Computed values

RaBaCu₄As₄ (C2/m, #12); r2SCAN; conventional cell volume (Z = 2) 428.6 Å³; volume per atom 21.43 Å³
Ti₂GeSi₃ (Pmmn, #59); r2SCAN; unit cell volume 175.8 Å³; number of formula units Z 2
Zr4Rh4Bi3Sb (P-43m); vdW-DF3-opt1; volume of the conventional unit cell 257.2 Å³; number of atoms in the cell 12
Sc3IrRhPb (I4/mmm); PET-MAD-S 1.6 (machine-learned potential); unit cell volume (24 atoms) 464.4 Å³
Ti₂GeN (R3̄m, #166); PBEsol; conventional cell volume (hexagonal axes, Z = 3) 152.2 Å³; volume per atom 12.68 Å³
ScSbSe₂Te (R3m, #160); PET-OMAD-S+D3(BJ) (machine-learned potential); volume of the unit cell (hexagonal axes, 15 atoms) 369.2 Å³; volume per atom 24.61 Å³
CuGaSeTe (P4/mmm, #123); MACE-MPA-0 (machine-learned potential); volume of the conventional unit cell 84.59 Å³; number of atoms in the cell 4; volume per atom 21.15 Å³
K3LiPt2O6 (C2/m); PBE; volume of the unit cell 314.4 Å³; number of formula units Z 2
fcc gold; r2SCAN; unit-cell volume 70.24 Å³; number of atoms in the cell 4; volume per atom 17.56 Å³
hexagonal K3Bi (P63/mmc); r2SCAN+rVV10; volume of the unit cell (8 atoms) 353.0 Å³
Sr₃Ca (C2/m, #12); r2SCAN; conventional cell volume 425.5 Å³; number of formula units Z 2; volume per atom 53.19 Å³
magnesium dimolybdate (Pa3̄, #205); r2SCAN; cell volume V 712.8 Å³; number of formula units Z 4
α-strontium; PBE; cell volume V (4 atoms) 219.0 Å³; volume per atom 54.74 Å³
Hg₂ZnSe₂Te (Immm, #71); PBEsol; unit cell volume (Z = 2) 273.6 Å³
AlBiS (Cmc2₁, #36); SOGGA; volume of the conventional unit cell 316.2 Å³; number of atoms in the cell 12
La3Fe2Pd2Ge4 (Immm); r2SCAN; cell volume 460.0 Å³; number of atoms in the cell 22
BaLa₃Mn₄O₁₂ (Im3̄m, #229); r2SCAN+U; unit cell volume 476.8 Å³; number of atoms in the cell 40
Ti₂MnFe (Fm3̄m, #225); r2SCAN (remark: doubtful); unit cell volume 207.5 Å³; number of formula units Z 4; volume per atom 12.97 Å³
CdBe₃S₂Te₂ (Cmm2, #35); r2SCAN; unit cell volume (16 atoms) 336.8 Å³
LaB₂O₄Cl (P1̄, #2); r2SCAN; unit-cell volume (Z = 2) 217.1 Å³
Y₂AlN₃ (R3, #146); PET-OMat-S+D3(BJ) (machine-learned potential); cell volume (hexagonal axes) 539.3 Å³; number of atoms in the cell 36
PbSbNO2 (P4/mmm); rSCAN; cell volume V (Z = 1) 66.11 Å³
CuMnO2 (C2/m); vdW-DF3-opt2; conventional cell volume (8 atoms) 91.20 Å³
EuO (Fm-3m); HSE06; unit cell volume 134.5 Å³; number of formula units Z 4